Hg5Se4Te (space group R3m) by SOGGA11 -> unit cell volume (hexagonal axes) 1013 Å³, number of atoms in the cell 30
orthorhombic gallium niobate (space group Pnc2, No. 30) by r2SCAN+rVV10 -> volume of the conventional unit cell 126.6 Å³, number of atoms in the cell 12
tetragonal Cu1 In4 Ni1 (space group P4/mmm, No. 123) by r2SCAN+rVV10 -> cell volume (6 atoms) 118.6 Å³
orthorhombic Al4 Ba1 Pd2 Y1 (space group Amm2, No. 38) by r2SCAN -> unit cell volume (Z = 2) 349.6 Å³
La3RuIn (space group P63/mmc) by PBEsol -> unit-cell volume 285.8 Å³, number of formula units Z 2
tetragonal Hg1 Nd2 O6 Si1 (space group P4/mmm, No. 123) by PBEsol -> conventional cell volume 126.0 Å³, number of formula units Z 1
fcc niobium by revPBE -> volume of the conventional unit cell (4 atoms) 75.80 Å³, volume per atom 18.95 Å³
trigonal Al1 As3 Ga1 In1 (space group P3m1, No. 156) by PBE -> unit-cell volume (Z = 1) 153.5 Å³
rock-salt titanium nitride (space group Fm-3m, No. 225) by PBEsol -> cell volume V 74.42 Å³, number of atoms in the cell 8, volume per atom 9.303 Å³
double perovskite Nd2CoMnO6 by r2SCAN+U -> cell volume (Z = 2) 232.0 Å³, volume per atom 11.60 Å³
pyrite-type zinc disulfide by PBEsol -> cell volume V (12 atoms) 205.6 Å³
orthorhombic Ni1 V11 (space group Immm, No. 71) by PBEsol -> cell volume V 304.1 Å³, number of atoms in the cell 24
trigonal As4 In1 N6 Sc1 (space group P3m1, No. 156) by PBEsol -> unit cell volume (12 atoms) 172.8 Å³
Engel's salt (KMgH9C2O10) by r2SCAN -> unit cell volume (Z = 1) 208.4 Å³
Ba40MoGeBi14O16 (space group I4/mmm) by r2SCAN+rVV10 -> unit cell volume 4879 Å³, number of formula units Z 2, volume per atom 33.88 Å³
rhombohedral Ga3 N7 O19 (space group R3, No. 146) by r2SCAN -> unit cell volume (hexagonal axes) 1268 Å³, number of formula units Z 3